Calculated properties

[r2SCAN] PdAsS (P2_13, No. 198): unit cell volume = 215.0 Å³, number of formula units Z = 4